Computed values

We ran DFT (PBEsol) on C2Hf3N3Nb2 [Imm2, no. 44] and found that its cell volume (20 atoms) is 225.7 Å³ and its volume per atom is 11.29 Å³.

We ran hybrid DFT (HSE06) on CoFe3KMgO8 [P3, no. 143] and found that its cell volume is 177.9 Å³ and its number of atoms in the cell is 14.

We ran DFT (PBE) on F3NaPd [Cmcm, no. 63] and found that its cell volume is 363.6 Å³ and its number of formula units Z is 4.

We ran DFT (r2SCAN) on P2SiSr [C2/c, no. 15] and found that its cell volume (Z = 16) is 1474 Å³.

When Y2Rh5AlB2 [P4/mbm] is calculated with DFT (r2SCAN), the cell volume is 282.4 Å³, the number of formula units Z is 2 and the volume per atom is 14.12 Å³.

When CaHfNb2O8 [I-4m2, no. 119] is calculated with DFT (r2SCAN), the cell volume (Z = 2) is 328.0 Å³.

We ran DFT (PBE) on D019 MoRh3 and found that its cell volume is 114.3 Å³ and its number of atoms in the cell is 8.

When B6Ni2Tb [Cmmm, no. 65] is calculated with DFT (r2SCAN), the cell volume is 163.1 Å³, the number of formula units Z is 2 and the volume per atom is 9.060 Å³.

When Tl2MgFCl3 [Immm] is calculated with DFT (PBEsol), the cell volume is 328.1 Å³ and the number of atoms in the cell is 14.

We ran rev-vdW-DF2 on STeZn2 [P-4m2, no. 115] and found that its cell volume is 96.44 Å³ and its number of formula units Z is 1.

We ran WC on Ga3Pt2 [P-3m1, no. 164] and found that its cell volume (Z = 1) is 82.21 Å³.

When CaO5Sn2 [Cmcm, no. 63] is calculated with hybrid DFT (HSE06), the cell volume is 453.6 Å³, the number of formula units Z is 4 and the volume per atom is 14.18 Å³.

We ran MACE-MPA-0 (machine-learned potential) on Na2ScRuO6 [Fm-3m] and found that its cell volume (Z = 4) is 501.3 Å³.

When BiInO8V2 [I-4, no. 82] is calculated with GAM, the cell volume is 300.7 Å³, the number of formula units Z is 2 and the volume per atom is 12.53 Å³.

We ran DFT (PBE) on MgV4Ru [I4/mcm] and found that its cell volume (Z = 4) is 387.8 Å³ and its volume per atom is 16.16 Å³.

When InLaMgSr [P4mm, no. 99] is calculated with PET-MAD-S 1.6 (machine-learned potential), the cell volume is 132.5 Å³ and the number of formula units Z is 1.

We ran DFT (r2SCAN) on Al2N7Zr5 [P3m1, no. 156] and found that its cell volume (Z = 1) is 164.8 Å³.

When Hg5S4Te [I-4, no. 82] is calculated with DFT (PBEsol), the cell volume is 542.0 Å³ and the number of formula units Z is 2.

We ran DFT (r2SCAN) on Ba5Ir2O10 [C2221, no. 20] and found that its cell volume is 1109 Å³ and its number of atoms in the cell is 68.

When Ni3Rh3Zr2 [Pmmm, no. 47] is calculated with DFT (r2SCAN), the cell volume (Z = 1) is 113.0 Å³.

We ran DFT (PBEsol) on AgNi [Cmmm] and found that its cell volume is 216.1 Å³, its number of formula units Z is 8 and its volume per atom is 13.51 Å³.

We ran DFT (r2SCAN) on Bi4Pd4Zr3 [I-42m, no. 121] and found that its cell volume (Z = 2) is 534.4 Å³.

When MoO4Ta [Cmmm, no. 65] is calculated with DFT (r2SCAN), the cell volume is 142.1 Å³ and the number of formula units Z is 2.

When AgF4Rb3 [Immm, no. 71] is calculated with DFT-LDA, the cell volume is 299.9 Å³ and the number of atoms in the cell is 16.

We ran hybrid DFT (HSE06) on FeO6Sb2 [P42/mnm, no. 136] and found that its cell volume (18 atoms) is 204.7 Å³.

We ran DFT (PBEsol) on CCrNZr [Cm, no. 8] and found that its cell volume is 82.88 Å³ and its number of atoms in the cell is 8.

When Nb7Ta2 [C2/m, no. 12] is calculated with PET-MAD-S 1.6 (machine-learned potential), the cell volume (Z = 2) is 328.2 Å³.

When Au2CuInPd [P3m1, no. 156] is calculated with hybrid DFT (HSE06), the cell volume (5 atoms) is 91.54 Å³.

We ran DFT (r2SCAN) on PuNiIr [Imma] and found that its cell volume (12 atoms) is 198.8 Å³.

When Sr3Si2As4 [C2/c] is calculated with r²SCAN+rVV10, the cell volume (Z = 4) is 962.3 Å³ and the volume per atom is 26.73 Å³.

When 2H-S2Sn [P-3m1, no. 164] is calculated with HSE06+D3, the cell volume is 70.01 Å³ and the number of atoms in the cell is 3.

When F6SrTi [Fm-3m, no. 225] is calculated with DFT (r2SCAN), the cell volume is 630.1 Å³ and the number of formula units Z is 4.